Simulation summary

U2Pt2In in P4/mbm by rev-vdW-DF2+SOC (remark: not the ground state) => magnetic moment per atom 0.51 μ_B/atom
SrIn2GeO6 in Cmc21, #36 by r²SCAN => magnetic moment per atom 0.00 μ_B/atom
In2(CN2)3 in P312, #149 by r²SCAN => magnetic moment per atom 0.00 μ_B/atom
Eu2ZnVO2Se2 in P3m1, #156 by r²SCAN => magnetic moment per atom 0.00 μ_B/atom
Co2AlSi in Fm-3m, #225 by HSE06 => magnetic moment per atom 0.36 μ_B/atom
Sc4Os3In in P4/mmm, #123 by r²SCAN => magnetic moment per atom 0.00 μ_B/atom
Rh6CoPt2 in C2/m, #12, (1 0 0)-oriented surface, film thickness 5.4 Å by r²SCAN => magnetic moment per atom 1.05 μ_B/atom
AsIO5 in Cc, #9 by r²SCAN => magnetic moment per atom 0.00 μ_B/atom